r2SCAN+U run on Ca2FePtO6 (P21/c) finished: total magnetic moment per atom = 0.00 μB per atom
r2SCAN with HSE06 band edges run on Ca₂ZrO₄ (Pbam, #55), point defect Hᵢ, at the allowed chemical potentials that minimize its formation energy finished: defect formation energy at the valence band maximum (q = +1) = -1.79 eV, defect formation energy at the valence band maximum (q = -1) = 5.28 eV
r2SCAN meta-GGA run on LaNb₇O₁₉ (P321, #150) (remark: signs depend on the cell's orientation) finished: ionic contribution to the Pockels coefficient r11 = -2.28 pm/V, ionic contribution to the Pockels coefficient r41 = -1.50 pm/V
r2SCAN meta-GGA run on Sc3Ru3GeAs2 (P-62m) finished: plasma energy = 3.71 eV, rms band velocity at the Fermi level = 5.68 ×10⁵ m/s, product of resistivity and mean free path = 21.2 ×10⁻¹⁶ Ω m², minimum plasma energy ħω_p = 1.19 eV, max. plasma freq. = 6.20 eV, resistivity × MFP along the best axis = 7.83 ×10⁻¹⁶ Ω m²
vdW-DF3-opt1 run on ordered WReS₃.₅Te₀.₅ (Pm, #6) (remark: doubtful: it includes the strain energy of another functional's geometry) finished: formation energy from the elements = -0.61 eV atom⁻¹
r2SCAN meta-GGA run on CaCoAgGe (P4/nmm, #129) finished: formation energy from the elements = -0.27 eV atom⁻¹
r2SCAN meta-GGA run on MgPt₂O₆ (P-31m, #162) finished: modulus of the oxygen nuclear quadrupole coupling e²Qq/h = 5.92 MHz, highest O NQR frequency = 1.69 MHz
r2SCAN meta-GGA run on YPt2 on AlGaAs2(110) finished: specific interfacial energy = 0.47 J/m²
r2SCAN meta-GGA run on Sn₇Se₅Te₂ (R-3m, #166) finished: a = 4.330 Å, c-axis length = 73.92 Å, density = 6.148 g cm⁻³, avg. NN distance rNN = 3.045 Å, shortest Sn–neighbor distance in the first coordination shell = 3.011 Å, maximum distance from Sn to its first-shell neighbors = 3.153 Å
WC run on Na₃VBr₆ (C2, #5), point defect Vac_Na⁰ (site 2 of 3), 30-atom cell, μi = μi(pure element) (remark: doubtful: it includes the strain energy of another functional's geometry) finished: defect formation energy = 3.02 eV
DFT (PBEsol) run on Sr₂ZnAl₇ (P-4m2, #115) finished: min. optical phonon freq. at Γ (imag. as negative) = 57.26 cm-1, ρph(300 K) in the ab plane = 13.72 μΩ·cm, electron-phonon coupling strength λ = 0.281, electron mean free path at 300 K = 12.67 nm
r2SCAN + SOC run on Fr2RbScI6 (Fm-3m) finished: hole-band spin splitting = 0.00 meV, spin-splitting parameter α of the valence band = 0.00 eV Å, CB spin splitting = 0.00 meV, coefficient α of the linear-in-k spin splitting in the conduction band = 0.00 eV Å
r2SCAN meta-GGA run on Hf₄PtAg (P4/mmm, #123) finished: formation energy from the elements = -0.45 eV atom⁻¹
HSE06 hybrid DFT run on Co(PO₄)(OH) (P-1, #2) finished: calculated minimum direct energy gap = 2.10 eV
r2SCAN meta-GGA run on Ni₅Ga₆ (Immm, #71) finished: CIELAB lightness L* = 75, a* (CIELAB colour) = -4, CIELAB b* (+ yellow, − blue) = 9, C* value in CIELAB color space = 10
r2SCAN+rVV10 run on C10H16Ag2Br4N4 (P21/c) finished: effective mass of electrons = 5.00 mₑ
HSE06 hybrid DFT run on ZnMnS₂ (Pna2₁, #33) finished: calculated Eg = 3.67 eV
HSE06 hybrid DFT run on La₃SbN₂ (Pmmn, #59) finished: calculated minimum direct energy gap = 0.22 eV
r2SCAN+U run on LiFeGeO₄ (Imma, #74) finished: calculated Eg = 1.94 eV
r2SCAN meta-GGA run on ZrRhPd (Cmmm, #65) finished: Zr–Pd nearest-neighbor distance = 2.75 Å, distance between nearest palladium atoms = 2.76 Å, Zr–Rh nearest-neighbor distance = 2.76 Å
r2SCAN+U+rVV10 run on RbTi₂Cl₇ (P2₁/m, #11) finished: Neel temperature = 3.4 K, TMF = 69 K, Weiss constant θ = -58 K, spin wave (SW) bandwidth WSW = 21 meV, speed of the fastest magnons = 8.3 km/s, min. magnon speed = 0.82 km/s
r2SCAN meta-GGA run on Ca₂MoN₃ (P-1, #2) finished: √⟨u_a²⟩ of N at 298 K = 0.105 Å, b-axis RMS displacement of N at 298 K = 0.094 Å, rms displacement of N along c at 298 K = 0.102 Å
r2SCAN+rVV10 shifted to the HSE06 gap run on NaCd₂GaTe₄ (I-42m, #121) finished: zero-frequency electronic refractive index = 2.60, electronic dielectric constant = 6.75, n(589 nm) = 3.00, birefringence Δn at long wavelengths = 0.021, birefringence at 589 nm = 0.053, photon energy at which the direct absorption coefficient reaches 1 μm⁻¹ = 1.97 eV
r2SCAN meta-GGA run on ZnIn₂GeN₄ (I-42m, #121) finished: isochoric specific heat capacity (298 K) = 0.352 J/g·K